DFT results

crystal, space group, system, functional, longest Re–neighbour distance in the first coordination sphere [Å], strain perpendicular to the (001) plane [%]
Mo4ReS9Te, Cm, -2.4% biaxial strain in the (001) plane, rVV10, 2.431, 2.834